First-principles data

Calculations on rhombohedral BNbC2 in R3m with MACE-MPA-0 (machine-learned potential) (remark: doubtful: it relaxed to a cell whose proportions differ from the given one's by over 8%) yield a unit-cell volume (hexagonal axes, 12 atoms) of 117.2 Å³ and a volume per atom of 9.769 Å³.
With PET-OMAD-S+D3(BJ) (machine-learned potential), we obtain for wurtzite InSb in P63mc a unit cell volume of 133.4 Å³ and a number of atoms in the cell of 4.
Calculations on rhombohedral Co3Ir in R-3m with r²SCAN yield a unit cell volume (hexagonal axes) of 1714 Å³ and a number of atoms in the cell of 144.
With r²SCAN+rVV10, we obtain for orthorhombic Na4Mg4Bi3Sb in Pmc21 a cell volume V of 1302 Å³, a number of atoms in the cell of 48 and a volume per atom of 27.13 Å³.
With PBE0, we obtain for Cs2Ba3(P2O7)2 in P212121 a volume of the conventional unit cell (Z = 4) of 1655 Å³.
With PBEsol, we obtain for orthorhombic K2InGaH4 in Amm2 a cell volume (16 atoms) of 308.7 Å³.
Calculations on orthorhombic Ba2Pd2Sn in Immm with r²SCAN+rVV10 yield a unit cell volume (Z = 2) of 275.4 Å³.
With vdW-DF-cx, we obtain for monoclinic GeSb4Se7 in C2/m a unit-cell volume (Z = 2) of 633.6 Å³ and a volume per atom of 26.40 Å³.
With PBE, we obtain for AlGa3N4 in P-43m a unit cell volume of 91.82 Å³, a number of formula units Z of 1 and a volume per atom of 11.48 Å³.
Calculations on tetragonal MnNi12Si3 in P4/mmm with r²SCAN yield a conventional cell volume of 169.8 Å³ and a number of atoms in the cell of 16.
Calculations on CsPd2H in Fd-3m with optB88-vdW yield a unit cell volume (32 atoms) of 609.1 Å³.
With r²SCAN, we obtain for hexagonal FrCa(CO3)F in P-62m a conventional cell volume of 349.2 Å³ and a number of formula units Z of 3.
With rev-vdW-DF2, we obtain for hexagonal BP in P-6m2 a cell volume V of 63.85 Å³ and a number of formula units Z of 2.
Calculations on TiPtPb in F-43m with HSE06 yield a unit cell volume of 245.8 Å³, a number of formula units Z of 4 and a volume per atom of 20.48 Å³.
Calculations on rhombohedral TiTaCo3Ag in R3m with PET-OMat-S (machine-learned potential) yield a unit-cell volume (hexagonal axes) of 249.5 Å³ and a number of atoms in the cell of 18.
Calculations on rhombohedral In3BAsSb3 in R3m with r²SCAN yield a unit cell volume (hexagonal axes) of 701.9 Å³ and a number of atoms in the cell of 24.
With r²SCAN-L, we obtain for trigonal SnGe2STe2 in P3m1 a cell volume V of 166.2 Å³ and a number of atoms in the cell of 6.
With r²SCAN, we obtain for trigonal Ga3SiCN3 in P3m1 a conventional cell volume of 88.72 Å³ and a number of atoms in the cell of 8.
With r²SCAN+U, we obtain for monoclinic NiVO4 in C2/c a unit-cell volume (Z = 4) of 268.1 Å³.
With MS2, we obtain for cubic Ru3Ge in Pm-3m (remark: doubtful) a cell volume (Z = 1) of 55.00 Å³ and a volume per atom of 13.75 Å³.
With r²SCAN, we obtain for monoclinic MoWPt4NiSi5 in Pm a volume of the unit cell of 176.0 Å³, a number of atoms in the cell of 12 and a volume per atom of 14.66 Å³.
With r²SCAN+U, we obtain for orthorhombic NaYbMnO3 in Cmcm a unit cell volume of 390.0 Å³ and a number of formula units Z of 4.
Calculations on FeO(OH) in Fdd2 with r²SCAN yield a volume of the conventional unit cell (64 atoms) of 522.9 Å³.
With LDA, we obtain for Co2SiGe in P21 a volume of the conventional unit cell of 88.42 Å³, a number of formula units Z of 2 and a volume per atom of 11.05 Å³.